With DFT (r2SCAN), we obtain for CaO4Y (space group Cm) a unit cell volume of 166.9 Å³ and a number of atoms in the cell of 12.